Calculated properties

Task: estimate the SevenNet-l3i5 (machine-learned potential) result for intermetallic Ni3Os (I4/mmm, tetragonal).
Answer: volume of the unit cell (8 atoms) 93.22 Å³

Task: estimate the HSE result for ordered SrTa0.5Nb0.5NO2 (P4cc, tetragonal).
Answer: volume of the unit cell (20 atoms) 265.2 Å³ and volume per atom 13.26 Å³

Task: estimate the HSE result for GaSbTeO6 (P312, trigonal).
Answer: volume of the unit cell 140.8 Å³ and number of formula units Z 1

Q: What does PBEsol+SOC give for intermetallic TiNb3 (Fm-3m, cubic)?
A: The volume of the unit cell (16 atoms) is 274.6 Å³ and the volume per atom is 17.16 Å³.

Q: What does PET-OMat-S (machine-learned potential) give for TaNb3N4 (C2/m)?
A: The volume of the unit cell is 348.3 Å³, the number of atoms in the cell is 32 and the volume per atom is 10.88 Å³.

Task: estimate the MACE-MPA-0 (machine-learned potential) result for Zr2InN (R3m).
Answer: volume of the unit cell (hexagonal axes, Z = 3) 210.2 Å³ and volume per atom 17.52 Å³

Task: estimate the LDA result for Sn2Bi2S5 (tin bismuth sulfide) (Cm, monoclinic).
Answer: volume of the unit cell 456.9 Å³ and number of formula units Z 2

Task: estimate the r²SCAN result for intermetallic Sc2Mn3Ni (P63/mmc, hexagonal).
Answer: volume of the unit cell 190.3 Å³ and number of atoms in the cell 12

Q: What does PET-OMat-S (machine-learned potential) give for intermetallic CoPd2In2 (P3m1, trigonal)?
A: The volume of the unit cell is 91.57 Å³ and the number of formula units Z is 1.

Q: What does PET-MAD-S 1.6 (machine-learned potential) give for Sr3NBi (Pm-3m, cubic)?
A: The volume of the unit cell is 142.3 Å³ and the number of atoms in the cell is 5.

Task: estimate the r²SCAN result for Ti4NbC3N2 (R-3m, rhombohedral).
Answer: volume of the unit cell (hexagonal axes, 30 atoms) 303.3 Å³ and volume per atom 10.11 Å³

Task: estimate the RPBE result for Ti3Co3Ge2Si (P-6, hexagonal).
Answer: volume of the unit cell 124.4 Å³ and number of atoms in the cell 9